Task: estimate the SevenNet-0 (machine-learned potential) result for Pd5Mn2Sb in I4/mmm.
Answer: volume of the conventional unit cell (Z = 2) 246.7 Å³

Task: estimate the r2SCAN result for TmAgPb in P-62m.
Answer: volume of the conventional unit cell (Z = 3) 214.1 Å³

Q: What does HSE06 give for Pb3Sn2MgS6 in C2/m?
A: The volume of the conventional unit cell is 593.2 Å³ and the number of atoms in the cell is 24.

Task: estimate the PBE0 result for Cu2MgSiS4 in Pmn21.
Answer: volume of the conventional unit cell 303.2 Å³, number of formula units Z 2 and volume per atom 18.95 Å³